Computed values

1. FeNi$_{5}$Al [P4/mmm, #123]: rev-vdW-DF2 (remark: not the ground state) total magnetic moment 0.00 μB/formula unit
2. HfTa3PbB4 [Imm2]: r2SCAN meta-GGA total spin moment 0.00 μB per formula unit